DFT results

PBEsol+DMFT predicts that LiSmPd₂P₂ (space group P3̄m1) (in the LiSmCu₂P₂ lattice) has an electronic heat capacity coefficient of 8.196 mJ/(mol K²).

PBEsol+DMFT gives Zr₄CoPd (space group P4/mmm) an electronic heat capacity coefficient of 18.900 mJ/(mol K²).

r2SCAN predicts that Sc₅Cu₃ (space group P4/mmm) has an energy above the hull (EAH) of 48 meV/atom, an atomisation energy per atom of 4.15 eV atom⁻¹, a DOS at EF of 0.78 per eV per atom, an unenhanced Sommerfeld coefficient γ of 14.80 mJ/(mol K²) and a D_calc of 4.51 g/cm^3.

r2SCAN predicts that co-substituted Ni₃Ga₇ (Ag on 2/6 Ni sites, Bi on 7/14 Ga sites) (remark: it fails the test of stability) has a volumetric change from elements to compound of -5.82 %, a ΔfH of 0.0180 eV/atom and a ΔE vs. competing phases of 0.24 eV/atom.

r2SCAN gives NdCoGe (space group P4/nmm) an energy above the hull (EAH) of 26 meV/atom, a DOS at EF of 0.37 per eV per atom, an unenhanced Sommerfeld coefficient γ of 2.64 mJ/(mol K²), a D_calc of 7.58 g/cm^3 and a net magnetic moment excluding 4f moments of 0.00 μB per formula unit.

r2SCAN predicts that Mg₁₄MnAl (space group Amm2) has an energy above the hull (EAH) of 65 meV/atom, an atomisation energy per atom of 1.90 eV atom⁻¹, a DOS at EF of 0.40 per eV per atom, an unenhanced Sommerfeld coefficient γ of 15.2 mJ/(mol K²) and a D_calc of 2.04 g/cm^3.

r2SCAN predicts that Zr₅Ga₃ (space group P6₃/mcm) has a constant-volume heat capacity (Cv, 50 K) of 61.6 J/(mol K), a constant-volume heat capacity (Cv, 100 K) of 136.0 J/(mol K), a constant-volume heat capacity (Cv, 200 K) of 180.0 J/(mol K), a constant-volume heat capacity (Cv, 298 K) of 190.4 J/(mol K), a constant-volume heat capacity (Cv, 600 K) of 196.8 J/(mol K) and a constant-volume heat capacity (Cv, 1000 K) of 198.4 J/(mol K).

r2SCAN gives CaLa2Ag3 (space group P4/mmm) an energy above the hull (EAH) of 23 meV/atom, an atomisation energy per atom of 3.36 eV atom⁻¹, a DOS at EF of 0.80 per eV per atom, an unenhanced Sommerfeld coefficient γ of 11.34 mJ/(mol K²) and a D_calc of 6.61 g/cm^3.

r2SCAN gives La2Ag5Zn3 (space group Ibam) an energy above the hull (EAH) of 47 meV/atom, an atomisation energy per atom of 2.91 eV atom⁻¹, a DOS at EF of 0.51 per eV per atom, an unenhanced Sommerfeld coefficient γ of 12.1 mJ/(mol K²) and a D_calc of 8.05 g/cm^3.

r2SCAN+rVV10 gives Ca₃AsBr₃ (space group Pm3̄m) a vibrational entropy S_vib at T = 50 K of 44.8 J/(mol K), a vibrational entropy S_vib at T = 100 K of 113.4 J/(mol K), a vibrational entropy S_vib at T = 200 K of 214.2 J/(mol K), a vibrational entropy S_vib at T = 298 K of 280.0 J/(mol K), a vibrational entropy S_vib at T = 600 K of 399.7 J/(mol K) and a vibrational entropy S_vib at T = 1000 K of 487.9 J/(mol K).

r2SCAN gives La₃YPt₄ (space group P1̄) an energy above the hull (EAH) of 11 meV/atom, an atomisation energy per atom of 6.11 eV atom⁻¹, a DOS at EF of 0.68 per eV per atom, an unenhanced Sommerfeld coefficient γ of 12.80 mJ/(mol K²), a D_calc of 10.91 g/cm^3 and a formation energy E_f calculated with spin–orbit coupling (SOC) of -1.244 eV atom⁻¹.

PBEsol gives B19 MoPt a min. optical phonon freq. at Γ (imag. as negative) of 97.22 cm^-1, a mean coefficient of linear thermal expansion at room temperature of 6.522 ppm/°C, a Grüneisen constant γ at room temperature of 2.234, a heat capacity at room temperature under constant pressure of 48.72 J/(mol K) and a third-law entropy at 298.15 K of 65.26 J/(mol K).

r2SCAN+rVV10 gives amorphous Hf62La38 oxide (remark: a learned potential made the glass) a vibrational entropy S_vib at room temperature of 2.74 k_B per atom and an energy of zero-point motion of 60.4 meV/atom.

r2SCAN gives Ag6SiO4(SeO4) (space group I41/amd) an energy above the hull (EAH) of 0.0 meV/atom, an atomisation energy per atom of 3.82 eV atom⁻¹, a DOS at EF of 0.018 per eV per atom, an unenhanced Sommerfeld coefficient γ of 0.6 mJ/(mol K²) and a D_calc of 6.55 g/cm^3.

PBEsol+DMFT predicts that PtRhIn₄ (space group P4/mmm) (1/1 superlattice) has an electronic heat capacity coefficient of 5.382 mJ/(mol K²).

r2SCAN gives Mg₃Ag₁₂Ga (space group P4/mmm) an energy above the hull (EAH) of 12 meV/atom, an atomisation energy per atom of 2.74 eV atom⁻¹, a DOS at EF of 0.27 per eV per atom, an unenhanced Sommerfeld coefficient γ of 10.4 mJ/(mol K²) and a D_calc of 8.61 g/cm^3.

PET-OMAD-S (machine-learned potential) gives RuBiSe (space group P21/c) a min. optical phonon freq. at Γ (imag. as negative) of 68.90 cm^-1, a mean coefficient of linear thermal expansion at room temperature of 9.191 ppm/°C, a Grüneisen constant γ at room temperature of 1.654, a heat capacity at room temperature under constant pressure of 71.64 J/(mol K) and a third-law entropy at 298.15 K of 101.97 J/(mol K).

PBEsol+DMFT predicts that TaNbN2 (space group Cmc21) has an electronic heat capacity coefficient of 0.308 mJ/(mol K²).

r2SCAN predicts that AgAl with 1/10 substitution of Al atoms by Pb (remark: it fails the test of stability) has a volumetric change from elements to compound of -0.247 %, a ΔfH of 0.0393 eV/atom and a ΔE vs. competing phases of 0.061 eV/atom.

r2SCAN gives Ta₄Nb₃Mn (space group P4/mmm) an energy above the hull (EAH) of 58 meV/atom, an atomisation energy per atom of 6.77 eV atom⁻¹, a DOS at EF of 1.04 per eV per atom, an unenhanced Sommerfeld coefficient γ of 19.68 mJ/(mol K²), a D_calc of 12.88 g/cm^3 and a formation energy E_f calculated with spin–orbit coupling (SOC) of 0.014 eV atom⁻¹.

r2SCAN predicts that Sc₅AlN₆ (space group P2/m) has a min. optical phonon freq. at Γ (imag. as negative) of 171.8 cm^-1, a mean coefficient of linear thermal expansion at room temperature of 8.260 ppm/°C, a Grüneisen constant γ at room temperature of 1.917, a heat capacity at room temperature under constant pressure of 226.4 J/(mol K) and a third-law entropy at 298.15 K of 180.8 J/(mol K).

r2SCAN predicts that Y₁₀Ge₃As₃ (space group P6̄2m) has an energy above the hull (EAH) of 49 meV/atom, an atomisation energy per atom of 4.94 eV atom⁻¹, a DOS at EF of 0.57 per eV per atom, an unenhanced Sommerfeld coefficient γ of 21.3 mJ/(mol K²) and a D_calc of 5.62 g/cm^3.

PBEsol+DMFT predicts that SrRh2O6 (space group P-31m) has an electronic heat capacity coefficient of 36.684 mJ/(mol K²).

r2SCAN predicts that Ca₂RuB₁₀ (space group Pbam) has an energy above the hull (EAH) of 104 meV/atom, an atomisation energy per atom of 5.94 eV atom⁻¹, a DOS at EF of 0.22 per eV per atom, an unenhanced Sommerfeld coefficient γ of 6.6 mJ/(mol K²) and a D_calc of 3.51 g/cm^3.